Si-I, N–H defect pair (N_Si–H_i) | r2SCAN | E_b (energy cost of separating the pair) for (N_Si-H_i) (q = 0) from N_Si (q = -1) + H_i (q = +1): 2.33 eV